First-principles data

We ran HSE06 on rhombohedral InGeSe [R-3m] and found that its HSE06 Fermi surface complexity factor for electrons is 0.9, its smallest principal electron effective mass (HSE06) is 0.08 m₀, its HSE06 electron effective mass along the heaviest direction is 0.08 m₀, its smallest HSE06 direct gap between the first and second conduction bands near the band edge is 0.87 eV, its assured n-type complexity factor calculated with the HSE06 hybrid functional is 0.9 and its assured DOS mass md* for electrons from HSE06 is 0.08 m₀.
When the point defect Va_Ag in trigonal AgGaP2Se6 [P-31c] (in the growth limit that most favours this defect) is calculated with r2SCAN+rVV10 with HSE06 band edges (remark: further charges may be stable), the formation energy ΔEf with the Fermi level at the center of the bandgap is 0.11 eV.
When rhombohedral SmCuO3 [R-3c] is calculated with r2SCAN+U (remark: 4f moments left out), the magnetization M is 0.00 μB per atom.
When trigonal Ba3P6O6N8 [P-3] (at a temperature of 600 K) is calculated with r2SCAN, the lattice contribution to the thermal conductivity parallel to a is 2.9 W/m·K, the lattice thermal conductivity along the b axis is 2.9 W/m·K and the LTC along the c-axis is 1.6 W/m·K.
When a configurationally random alloy of Sc0.25V0.75Ni2Sn [Fm-3m] is calculated with r2SCAN, the volume is 14.0 Å^3/atom.
When monoclinic cobalt(II) pyrovanadate (Co2V2O7) [P21/c] is calculated with r2SCAN+U shifted to the HSE06 gap, the direct optical absorption onset E_onset at 1 μm⁻¹ is 3.48 eV, the computed onset energy in excess of the band gap Eg is 0.04 eV, the direct optical absorption onset E_onset at 10 μm⁻¹ is 3.67 eV, the linear absorption coefficient (direct transitions, 589 nm) is 0.00 per μm and the ideal solar cell efficiency η (thickness L = 0.5 μm, direct absorption) is 1.4 %.
We ran r2SCAN+rVV10 on orthorhombic CsK3Mg4F12 [Cmcm] and found that its magnetization M is 0.00 μB per atom.
We ran r2SCAN on tetragonal Hf2Zn [I4/mmm] and found that its DOS near EF (about ±0.4 eV) is 0.627 states/eV per atom.